Simulation summary

| crystal | symmetry | system | functional | calculated smallest direct gap [eV] |
|---|---|---|---|---|
| ThSeF2 | No. 59 | lattice fixed to that of ThSF2 | hybrid DFT (HSE06) | 3.490 |
| AsPO4 | No. 63 | - | DD-RSH-CAM | 7.338 |
| Be2Hg2ZnS5 | No. 119 | -3.6% [110] uniaxial strain, lateral dimensions fixed | DD-PBE0 | 2.055 |
| Y2SeO6 | No. 121 | -1% (110) biaxial strain | rMGGAC | 4.786 |